Calculated properties

Th2GeN6Te (space group R-3, no. 148) by r2SCAN meta-GGA => density 10.03 g/cm³, cohesive energy 5.23 eV/atom
RbSnAs (space group P6_3mc, no. 186) by DFT (PBEsol) => lowest optical phonon at the zone centre (negative if imaginary) 35.46 cm⁻¹, mean lattice thermal conductivity at 300 K 1.974 W/(m K), lattice thermal conductivity across the c axis at 300 K 2.184 W/(m K), lattice thermal conductivity along the c axis at 300 K 1.555 W/(m K), mean lattice thermal conductivity at 300 K with a single isotope of each element 1.992 W/(m K)
LiPb2NbO5 (space group Pmm2, no. 25) by vdW-DF-cx => formation energy -1.92 eV/atom
CoFeO3 (space group Pna21) by r2SCAN meta-GGA => density 5.45 g/cm³, energy above competing phases 64 meV/atom, cohesive energy 5.03 eV/atom